Simulation summary

Q: What does BEEF-vdW give for Cr3Si (Pm-3n)?
A: The Cr spin magnetic moment ms is 0.00 μB.